First-principles data

With r²SCAN, we obtain for Ba2Rh2In in C2/c an E above hull of 0.0 meV/atom, a cohesive energy Ec of 3.89 eV per atom, a DOS at the Fermi level of 0.49 per eV per atom, a γ_bare of 5.80 mJ/(mol K²) and a crystallographic density Dx of 7.34 g cm⁻³.
With r2SCAN+rVV10, we obtain for titanium telluride (Ti2Te3) in R-3, #148 an E above hull of 4 meV/atom, a cohesive energy Ec of 4.33 eV per atom, a DOS at the Fermi level of 0.49 per eV per atom, a γ_bare of 5.80 mJ/(mol K²), a crystallographic density Dx of 6.32 g cm⁻³ and a formation energy with SOC of -0.859 eV per atom.
Calculations on the Gd-Co-Ga compound GdCo3Ga2 in P6/mmm, #191 with r²SCAN yield an E above hull of 81 meV/atom, a cohesive energy Ec of 4.27 eV per atom, a DOS at the Fermi level of 0.66 per eV per atom, a γ_bare of 9.24 mJ/(mol K²) and a crystallographic density Dx of 8.76 g cm⁻³.
Calculations on lanthanum aluminum silicide (La3Al2Si4) in C2/m, #12 with r²SCAN yield an E above hull of 94 meV/atom, a cohesive energy Ec of 4.82 eV per atom, a DOS at the Fermi level of 0.46 per eV per atom, a γ_bare of 9.72 mJ/(mol K²) and a crystallographic density Dx of 4.82 g cm⁻³.
With r²SCAN, we obtain for La2CrB10 in Pbam an E above hull of 35 meV/atom, a cohesive energy Ec of 6.19 eV per atom, a DOS at the Fermi level of 0.16 per eV per atom, a γ_bare of 5.1 mJ/(mol K²) and a crystallographic density Dx of 5.16 g cm⁻³.
With r²SCAN, we obtain for the Ag-Zn-Al compound Ag2ZnAl in Pmm2, #25 an E above hull of 27 meV/atom, a cohesive energy Ec of 2.72 eV per atom, a DOS at the Fermi level of 0.26 per eV per atom, a γ_bare of 2.48 mJ/(mol K²) and a crystallographic density Dx of 7.97 g cm⁻³.
With r2SCAN+rVV10, we obtain for indium titanium selenide (InTi3Se6) in P-3m1, #164 an E above hull of 41 meV/atom, a cohesive energy Ec of 4.54 eV per atom, a DOS at the Fermi level of 0.37 per eV per atom, a γ_bare of 8.6 mJ/(mol K²) and a crystallographic density Dx of 5.43 g cm⁻³.
With r²SCAN, we obtain for CoPdPt2 in R-3m an E above hull of 31 meV/atom, a cohesive energy Ec of 5.15 eV per atom, a DOS at the Fermi level of 0.82 per eV per atom, a γ_bare of 7.76 mJ/(mol K²), a crystallographic density Dx of 16.14 g cm⁻³ and a formation energy with SOC of -0.095 eV per atom.
With r²SCAN, we obtain for the Ag-Zn-Ga compound Ag3ZnGa2 in Pmmn, #59 an E above hull of 39 meV/atom, a cohesive energy Ec of 2.62 eV per atom, a DOS at the Fermi level of 0.27 per eV per atom, a γ_bare of 3.78 mJ/(mol K²) and a crystallographic density Dx of 8.85 g cm⁻³.
Calculations on Sr2Ag2Ga in C2/m with r²SCAN yield an E above hull of 57 meV/atom, a cohesive energy Ec of 2.76 eV per atom, a DOS at the Fermi level of 0.63 per eV per atom, a γ_bare of 7.45 mJ/(mol K²) and a crystallographic density Dx of 5.53 g cm⁻³.
Calculations on calcium platinum bromide (CaPtBr5) in C2/c, #15 with r2SCAN+rVV10 yield an E above hull of 44 meV/atom, a cohesive energy Ec of 3.37 eV per atom, a DOS at the Fermi level of 0.10 per eV per atom, a γ_bare of 1.68 mJ/(mol K²), a crystallographic density Dx of 5.18 g cm⁻³ and a formation energy with SOC of -1.118 eV per atom.
With r²SCAN, we obtain for the Ba-Ca-Pt compound BaCa2Pt in Cmcm, #63 an E above hull of 50 meV/atom, a cohesive energy Ec of 3.55 eV per atom, a DOS at the Fermi level of 0.51 per eV per atom, a γ_bare of 4.84 mJ/(mol K²), a crystallographic density Dx of 4.84 g cm⁻³ and a formation energy with SOC of -0.558 eV per atom.